Simulation summary

ZnZr₂Sn [No. 139]; MACE-MPA-0 (machine-learned potential); unit cell volume: 162.8 Å³; number of atoms in the cell: 8
SrRuSb₂ [No. 129]; r²SCAN; unit cell volume (Z = 2): 213.5 Å³
Ag₂GeS₂Se [No. 36]; HSE; unit cell volume: 572.7 Å³; number of atoms in the cell: 24; volume per atom: 23.86 Å³
α-quartz GeO2 [P3121]; rSCAN; unit cell volume: 121.6 Å³; number of formula units Z: 3
Pb₂SnTiO₆ [No. 107]; PBEsol+U; unit cell volume: 260.5 Å³; number of formula units Z: 2; volume per atom: 13.02 Å³
Mn₁₃Cr₃O₃₂ [No. 12]; r²SCAN+U; unit cell volume (96 atoms): 1060 Å³; volume per atom: 11.04 Å³
Mg₃PdCu [No. 63]; r²SCAN; unit cell volume: 336.6 Å³; number of atoms in the cell: 20
Sn₂TeI₂ [No. 11]; r²SCAN+rVV10; unit cell volume: 381.9 Å³; number of formula units Z: 2
GeSnO₄ [No. 187]; r²SCAN; unit cell volume: 293.4 Å³; number of formula units Z: 2
MnPdBr₆ [No. 12]; r²SCAN+U+rVV10; unit cell volume (Z = 2): 426.4 Å³; volume per atom: 26.65 Å³
Tm₂In [No. 194]; GGA-PBEsol; unit cell volume (Z = 2): 164.0 Å³
ZrTaNbON4 [Cmc21]; SCAN; unit cell volume: 422.4 Å³; number of atoms in the cell: 32; volume per atom: 13.20 Å³
AgMgF₃ [No. 167]; r²SCAN; unit cell volume (hexagonal axes, Z = 6): 357.3 Å³
NOClF4 [I4cm]; r²SCAN+D3(BJ); unit cell volume: 382.0 Å³; number of formula units Z: 4
HfAuGa [No. 216]; PET-OMat-S (machine-learned potential); unit cell volume: 245.8 Å³; number of formula units Z: 4
Ta₂WTi [No. 216]; EAM (force field); unit cell volume: 275.3 Å³; number of atoms in the cell: 16
K₂HgTe₂ [No. 12]; PET-OMat-S (machine-learned potential); unit cell volume (Z = 2): 464.8 Å³
Tm2S3 [Ia-3]; HSE06+D3; unit cell volume (Z = 16): 1878 Å³
L10 AgAu [P4/mmm]; GGA-PBE; unit cell volume: 35.58 Å³; number of atoms in the cell: 2; volume per atom: 17.79 Å³
CoFe [No. 35]; MACE-MPA-0 (machine-learned potential); unit cell volume: 139.0 Å³; number of atoms in the cell: 12; volume per atom: 11.58 Å³
K₃Ag₂AuAs₂ [No. 13]; PET-OMat-S (machine-learned potential); unit cell volume (16 atoms): 462.7 Å³
ZnO [No. 216]; r²SCAN; unit cell volume: 94.03 Å³; number of formula units Z: 4
ZrPdNiAl [No. 187]; PET-OMat-S (machine-learned potential); unit cell volume (Z = 2): 128.5 Å³; volume per atom: 16.06 Å³
K8Bi3Ta5O24 [R-3m]; HSE; unit cell volume (hexagonal axes, Z = 3): 1836 Å³